Simulation summary

GAM gives Cu$_{2}$ZnSnSeTe$_{3}$ (010) [Cm, No. 8] (film 8.5 angstroms in thickness) a surface ionization energy of 4.5 eV. rVV10 gives a freestanding sheet of In$_{7}$GaSe$_{8}$ [R3m, No. 160] (1-layer) a surface ionization energy of 6.1 eV. HSE06 gives the (100) surface of Cs2RbBiF6 [Fm-3m] (ending in half a plane of Cs over F, from the bulk band edges) a surface ionization energy of 5.7 eV. r²SCAN gives rock-salt MgSe (210) (terminated by a half layer of MgSe over MgSe, from the bulk band edges) a surface ionization energy of 5.5 eV. r²SCAN gives beta-BaP$_{2}$O$_{6}$ (011) (terminated by BaO over PO$_{2}$, from the bulk band edges) a surface ionization energy of 6.3 eV. r²SCAN predicts that La$_{2}$Fe$_{2}$Te$_{5}$ (010) [Cmc2$_{1}$, No. 36] has a surface ionization energy of 5.0 eV. r²SCAN predicts that La$_{2}$Ga$_{4}$O$_{9}$ (201) [Pbam, No. 55] has a surface ionization energy of 6.0 eV. r²SCAN+U gives the (10-1) surface of TiVO4 [P21/c] (ending in 2 O over TiV, from the bulk band edges) a surface ionization energy of 6.8 eV. HSE06 gives Dy$_{2}$O$_{3}$ (111) [Ia$\bar{3}$, No. 206] (terminated by 3 O over 3 O and 3 O, from the bulk band edges) (remark: 4f levels left out) a surface ionization energy of 6.9 eV. r²SCAN+rVV10 predicts that Ba$_{2}$TmInSe$_{5}$ (100) [Cmc2$_{1}$, No. 36] (terminated by a half layer of Ba$_{2}$TmInSe$_{5}$ over Ba$_{2}$TmInSe$_{5}$, from the bulk band edges) (remark: 4f levels left out) has a surface ionization energy of 5.0 eV. PBEsol gives a freestanding sheet of CdBr$_{2}$ an ionization energy of 7.2 eV. r²SCAN+rVV10 predicts that Ga$_{2}$SnSe$_{4}$ (010) [Cccm, No. 66] (terminated by a half layer of Sn over Se, from the bulk band edges) has a surface ionization energy of 5.2 eV.